First-principles data

formula	symmetry	method	result
Xe	#194	r²SCAN+D3(BJ)	unit cell volume (2 atoms) 122.7 Å³
Sb2Sc3	#62	r²SCAN	unit cell volume 492.4 Å³; number of atoms in the cell 20